Calculated properties

HSE06 + SOC predicts that holes in Sr2Te3O8 (space group C2/c) (remark: The holes are so heavy that they may hop rather than move in bands, which the calculation assumes) has a Seebeck coefficient at 900 K (doping 1e+18 per cm³) of 804 μV/K, a Seebeck coefficient at 900 K (doping 1e+19 per cm³) of 606 μV/K, a Seebeck coefficient at 900 K (doping 1e+20 per cm³) of 408 μV/K and a Seebeck coefficient at 900 K (doping 1e+21 per cm³) of 207 μV/K.
r2SCAN predicts that La3AuGa2 (space group P4/mmm) has a nearest neighbours (La–Ga) of 3.25 Å and a nearest neighbours (La–Au) of 3.27 Å.
r²SCAN+U predicts that manganese niobate (space group C2/m) has a field gradient Vzz (Mn) of -6.83 ×10²¹ V/m², a field gradient's asymmetry (Mn) of 0.84, a quadrupole coupling size (Mn) of 54.5 MHz, a highest NQR line (Mn) of 14.8 MHz, a field gradient Vzz (Nb) of 6.14 ×10²¹ V/m² and a field gradient's asymmetry (Nb) of 0.70.
PBEsol gives full-Heusler FeCo2Si (under biaxial strain of +2.25% in the (001) plane) a lowest optical phonon at the zone centre (negative if imaginary) of 190.4 cm⁻¹.
HSE06 gives Ni2Na2TeO6 (space group C2/m) a computed band gap of 4.07 eV.
r2SCAN gives double perovskite strontium copper tellurate a rms displacement along one axis at 298 K (Sr) of 0.087 Å, a rms displacement along one axis at 298 K (Cu) of 0.074 Å, a rms displacement along one axis at 298 K (Te) of 0.059 Å and a rms displacement along one axis at 298 K (O) of 0.097 Å.
r²SCAN+rVV10 shifted to the HSE06 gap predicts that TiCuPSe5 (space group P-1) has a refractive index at 589 nm (at 17° from a) of 3.33, a refractive index at 589 nm (at 30° from b) of 3.43 and a refractive index at 589 nm (nearly perpendicular to the ab plane) of 3.87.
HSE06+D3 gives Ga2In4Se5S (space group P3m1) (+2.4% [1-100] uniaxial strain) a computed smallest direct gap of 1.161 eV, a hole mass (harmonic mean over directions) of 0.310 m_e, an energy relative to the unstrained cell of 2.649 meV/atom and a uniaxial stress, positive in tension of 1.498 GPa.
r2SCAN gives Er4PdGa12 (space group Im-3m) a bulk modulus of 90 GPa.
r²SCAN with HSE06 band edges gives a Li atom occupying a Sr lattice site (Li(Sr)) in NbAlSr4O8 (space group P21/c) (4e site (0.21, 0.22, 0.55)) (remark: further charges may be stable) a zero phonon line (electron capture at charge 0) of 3.33 eV, a relaxation energy (electron capture at charge 0) of 1.20 eV, a mean phonon energy (electron capture at charge 0) of 60 meV, a lower bound on the Huang Rhys factor (electron capture at charge 0) of 20.1, a classical barrier to nonradiative capture (electron capture at charge 0) of 0.95 eV and an emission peak if radiative (electron capture at charge 0) of 2.13 eV.
r²SCAN with HSE06 band edges gives Al on Mg's site in Mg3(BO3)F3 (space group P63/m) (in the growth that favours it most) a formation energy with Fermi level at valence band top (charge +1) of -3.93 eV.
HSE06 gives CsMnCl3·2H2O (space group Pcca) a computed least direct gap of 5.56 eV.
evGW0@r²SCAN gives bismite (bismuth oxide) (+2% [100] uniaxial strain, lateral dimensions fixed) a computed band gap of 3.20 eV. Experimentally, unstrained Bi2O3 (P21/c) has a band gap of 2.8 eV (approximate).
HSE06 + SOC predicts that mobile electrons in TiZn2F8 (space group C2/m) (remark: The electrons are so heavy that they may hop rather than move in bands, which the calculation assumes) has a Seebeck coefficient at 900 K (doping 1e+18 per cm³) of -841 μV/K, a Seebeck coefficient at 900 K (doping 1e+19 per cm³) of -642 μV/K, a Seebeck coefficient at 900 K (doping 1e+20 per cm³) of -444 μV/K and a Seebeck coefficient at 900 K (doping 1e+21 per cm³) of -246 μV/K.
r²SCAN+rVV10 gives C8H7NO4 (space group P21/c) a mean Bader charge (C) of 0.29 e, a mean Bader charge (H) of 0.10 e, a mean Bader charge (O) of -0.85 e and a mean Bader charge (N) of 0.36 e.
HSE06 gives ScAcO3 (space group R-3c) a computed least direct gap of 5.76 eV.
r2SCAN predicts that Zn3PdLa4 (space group P4/mmm) has a permittivity at 633 nm (ε1) of -4.3 and a permittivity at 633 nm (ε2) of 18.
r²SCAN+U gives the random-alloy phase of Y2Mo1.5Ti0.5O7 (space group Fd-3m) (remark: The cell didn't keep the structure that is given, since the atoms of one kind of site moved 0.10 Å together, so its values are those of a distorted form) a mean lengths of the given structures bonds (Mo–O) of 2.03 Å and a mean lengths of the given structures bonds (Ti–O) of 1.97 Å.
LDA predicts that a neutral Ag self-interstitial (Ag(i)) in AlZn2Ag4 (space group Cmmm) (28-atom host supercell, chemical potentials taken from the elemental phases) (remark: doubtful: it includes the strain energy of another functional's geometry) has a defect formation energy of -0.60 eV.
r²SCAN+rVV10 predicts that scandium iodide (space group R-3) (calculated at 600 K) has a median free path (heat carriers) of 7.5 nm, a median speed (heat carriers) of 1.3 km/s and a median lifetime (heat carriers) of 5.1 ps.
HSE06 gives the (100) surface of AuSn5Sb4 (space group I4/mmm) (4.2 Å film) (remark: doubtful) a work function of 4.51 eV.
r²SCAN+rVV10 gives C26H20N2S6 (space group P-1) a volume of 10.7 Å³/atom.
r²SCAN+U predicts that LuCr4Am3O12 (space group Pm) has a net moment of 0.00 μB/atom.
r2SCAN predicts that Zn12Ba (space group I4/mmm) has an interband ε2 (3 eV) of 10 and an interband ε2 (5 eV) of 3.0.